First-principles data

Pd3PtTe [C2/m, no. 12] / DFT-r2SCAN / average volume per atom 16.6 Å3/atom
La2ZnSnO6 [P2_1/c, no. 14] / DFT-HSE06 / average volume per atom 13.1 Å3/atom